First-principles data

monoclinic HfSc$_{2}$SiO$_{7}$ (space group No. 8)
functional: HSE06 hybrid DFT
cell parameter a: 6.523 Å
unit-cell parameter b: 8.693 Å
cell parameter along the c axis: 5.174 Å
β (conventional cell): 102.0 degrees

zinc-blende GaAs (space group F-43m), Cu on Ga's site next to In on Ga's site
functional: r2SCAN meta-GGA
pair binding energy ((Cu$_\text{Ga}$-In$_\text{Ga}$)$^{0}$ from Cu$_\text{Ga}^{0}$ + In$_\text{Ga}^{0}$, isolated defects minus complex): 0.03 eV
pair binding energy ((Cu$_\text{Ga}$-In$_\text{Ga}$)$^{-1}$ from Cu$_\text{Ga}^{-1}$ + In$_\text{Ga}^{0}$, isolated defects minus complex): 0.05 eV
pair binding energy ((Cu$_\text{Ga}$-In$_\text{Ga}$)$^{-2}$ from Cu$_\text{Ga}^{-2}$ + In$_\text{Ga}^{0}$, isolated defects minus complex): 0.01 eV